First-principles data

With PET-OMAD-S (machine-learned potential), we obtain for Cu5AuGa2 (I4/mmm) (remark: doubtful: the cell and its end members may not have kept one structure) an energy of mixing from Cu3Ga and Au3Ga in the Pm-3m structure of 12.15 meV/atom.